Calculations on Cs2Sn2Se2S3 in C2/c with HSE06 yield a calculated Eg (direct) of 1.77 eV.
With r2SCAN+rVV10, we obtain for BaAlSn in P-6m2 an enthalpy of formation of -0.6 eV atom⁻¹.
With r²SCAN, we obtain for LiS·H2O in Immm a net magnetic moment μ of 0.0 μ_B/atom.
With HSE06, we obtain for Mg2C2AsN3 in C2 a calculated bandgap of 2.8 eV.